Calculated properties

orthorhombic BaB₂S₃O₁₃ (Pnma, #62) by DFT (r2SCAN) -> vibrational contribution to the free energy at 50 K 107 meV atom⁻¹, vibrational contribution to the free energy at 100 K 105 meV atom⁻¹, vibrational contribution to the free energy at 200 K 98 meV atom⁻¹, vibrational contribution to the free energy at 298 K 84 meV atom⁻¹, vibrational contribution to the free energy at 600 K 16 meV atom⁻¹, vibrational contribution to the free energy at 1000 K -123 meV atom⁻¹
triclinic Cu₅O₂(PO₄)₂ (P1̄, #2) by DFT (r2SCAN) -> vibrational contribution to the free energy at 50 K 79 meV atom⁻¹, vibrational contribution to the free energy at 100 K 77 meV atom⁻¹, vibrational contribution to the free energy at 200 K 68 meV atom⁻¹, vibrational contribution to the free energy at 298 K 51 meV atom⁻¹, vibrational contribution to the free energy at 600 K -32 meV atom⁻¹, vibrational contribution to the free energy at 1000 K -196 meV atom⁻¹
monoclinic Tl₂PaI₂Cl₄ (C2/m, #12) by r2SCAN+rVV10 -> vibrational contribution to the free energy at 50 K 15 meV atom⁻¹, vibrational contribution to the free energy at 100 K 4 meV atom⁻¹, vibrational contribution to the free energy at 200 K -34 meV atom⁻¹, vibrational contribution to the free energy at 298 K -82 meV atom⁻¹, vibrational contribution to the free energy at 600 K -276 meV atom⁻¹, vibrational contribution to the free energy at 1000 K -593 meV atom⁻¹
cubic Cu₇Al (Fm3̄m, #225) by DFT (r2SCAN) -> vibrational contribution to the free energy at 50 K 33 meV atom⁻¹, vibrational contribution to the free energy at 100 K 30 meV atom⁻¹, vibrational contribution to the free energy at 200 K 13 meV atom⁻¹, vibrational contribution to the free energy at 298 K -14 meV atom⁻¹, vibrational contribution to the free energy at 600 K -141 meV atom⁻¹, vibrational contribution to the free energy at 1000 K -368 meV atom⁻¹
tetragonal RuSn₂ (I4/mcm, #140) by DFT (r2SCAN) -> vibrational contribution to the free energy at 50 K 23 meV atom⁻¹, vibrational contribution to the free energy at 100 K 17 meV atom⁻¹, vibrational contribution to the free energy at 200 K -7 meV atom⁻¹, vibrational contribution to the free energy at 298 K -42 meV atom⁻¹, vibrational contribution to the free energy at 600 K -195 meV atom⁻¹, vibrational contribution to the free energy at 1000 K -458 meV atom⁻¹
rhombohedral ZnInGaO₄ (R3m, #160) by DFT (r2SCAN) -> vibrational contribution to the free energy at 50 K 64 meV atom⁻¹, vibrational contribution to the free energy at 100 K 63 meV atom⁻¹, vibrational contribution to the free energy at 200 K 54 meV atom⁻¹, vibrational contribution to the free energy at 298 K 37 meV atom⁻¹, vibrational contribution to the free energy at 600 K -49 meV atom⁻¹, vibrational contribution to the free energy at 1000 K -220 meV atom⁻¹
NiC6N2H4Br2 (Pmc21) by r2SCAN+rVV10 -> vibrational contribution to the free energy at 50 K 167 meV atom⁻¹, vibrational contribution to the free energy at 100 K 165 meV atom⁻¹, vibrational contribution to the free energy at 200 K 156 meV atom⁻¹, vibrational contribution to the free energy at 298 K 142 meV atom⁻¹, vibrational contribution to the free energy at 600 K 76 meV atom⁻¹, vibrational contribution to the free energy at 1000 K -55 meV atom⁻¹
monoclinic Na₃GaS₃ (P2₁/c, #14) by DFT (r2SCAN) -> vibrational contribution to the free energy at 50 K 32 meV atom⁻¹, vibrational contribution to the free energy at 100 K 28 meV atom⁻¹, vibrational contribution to the free energy at 200 K 9 meV atom⁻¹, vibrational contribution to the free energy at 298 K -21 meV atom⁻¹, vibrational contribution to the free energy at 600 K -155 meV atom⁻¹, vibrational contribution to the free energy at 1000 K -392 meV atom⁻¹
orthorhombic YVS₃ (Pnma, #62) by DFT (r2SCAN) -> vibrational contribution to the free energy at 50 K 39 meV atom⁻¹, vibrational contribution to the free energy at 100 K 37 meV atom⁻¹, vibrational contribution to the free energy at 200 K 23 meV atom⁻¹, vibrational contribution to the free energy at 298 K -2 meV atom⁻¹, vibrational contribution to the free energy at 600 K -118 meV atom⁻¹, vibrational contribution to the free energy at 1000 K -330 meV atom⁻¹
orthorhombic PbCN₂ (Pnma, #62) by r2SCAN+rVV10 -> vibrational contribution to the free energy at 50 K 90 meV atom⁻¹, vibrational contribution to the free energy at 100 K 86 meV atom⁻¹, vibrational contribution to the free energy at 200 K 71 meV atom⁻¹, vibrational contribution to the free energy at 298 K 47 meV atom⁻¹, vibrational contribution to the free energy at 600 K -57 meV atom⁻¹, vibrational contribution to the free energy at 1000 K -247 meV atom⁻¹
tetragonal Be₂SnGeAs₄ (I4̄, #82) by DFT (r2SCAN) -> vibrational contribution to the free energy at 50 K 46 meV atom⁻¹, vibrational contribution to the free energy at 100 K 43 meV atom⁻¹, vibrational contribution to the free energy at 200 K 28 meV atom⁻¹, vibrational contribution to the free energy at 600 K -109 meV atom⁻¹, vibrational contribution to the free energy at 1000 K -317 meV atom⁻¹
orthorhombic GeRuS (Pmn2₁, #31) by DFT (r2SCAN) -> vibrational contribution to the free energy at 50 K 45 meV atom⁻¹, vibrational contribution to the free energy at 100 K 43 meV atom⁻¹, vibrational contribution to the free energy at 200 K 32 meV atom⁻¹, vibrational contribution to the free energy at 298 K 11 meV atom⁻¹, vibrational contribution to the free energy at 600 K -94 meV atom⁻¹, vibrational contribution to the free energy at 1000 K -291 meV atom⁻¹